Computed values

W2Mo2S3Se5 [#156] / PBE+D3(BJ) / unit-cell volume 225.9 Å³ / number of atoms in the cell 12
K2Ni3S4 [#70] / PBEsol / unit cell volume (72 atoms) 1446 Å³